Task: estimate the optPBE-vdW result for KAlPH (P6$_{3}$mc).
Answer: frequency of the lowest Γ-point optical mode (negative values denote imaginary frequencies) 80.33 cm-1

Task: estimate the r2SCAN meta-GGA result for CdHg4SeTe4 (R3m) (+4.5% biaxial strain in the (11-20) plane).
Answer: frequency of the lowest Γ-point optical mode (negative values denote imaginary frequencies) 15.65 cm-1

Q: What does EAM (force field) give for CoNiAgCu (Pmm2)?
A: The frequency of the lowest Γ-point optical mode (negative values denote imaginary frequencies) is 88.60 cm-1.

Q: What does HSE06 hybrid DFT give for Si$_{5}$C (P3m1) (at a pressure of 4 GPa)?
A: The frequency of the lowest Γ-point optical mode (negative values denote imaginary frequencies) is 102.2 cm-1.